FeNi9Si2 (P4/mmm, #123)
functional: r2SCAN
reflectance (450 nm): 63 %
reflectance (550 nm): 68 %
reflectance (633 nm): 69 %
reflectance (650 nm): 69 %

ClFK (I4/mmm, #139)
functional: SevenNet-l3i5 (machine-learned potential)
volume: 23.4 Å³ per atom